compound, symmetry, theory, result
Cs3AuI2, I4/mmm, GGA-PBEsol, unit cell volume 634.4 Å³; number of atoms in the cell 12
LaWN2, P4/mmm, GGA-PBEsol, volume of the unit cell (4 atoms) 55.91 Å³; volume per atom 13.98 Å³
Cs3LuBrCl5, P1, PET-MAD-S 1.6 (machine-learned potential), cell volume V (10 atoms) 382.7 Å³; volume per atom 38.27 Å³
Ni3Ag6InSb, Cm, GGA-PBEsol, conventional cell volume (Z = 2) 345.7 Å³
Rb6OTe2, P-3m1, GGA-PBEsol, unit cell volume (Z = 1) 325.3 Å³
CsNpO4, P2_1/c, r²SCAN, volume of the conventional unit cell (24 atoms) 449.0 Å³
B2 ScCu, -, "PET-MAD (a learned potential that was trained on r²SCAN), at its own relaxed structure and not DFT's", unit cell volume (Z = 1) 34.10 Å³
C15 NaPt2, -, r²SCAN, unit cell volume (24 atoms) 422.9 Å³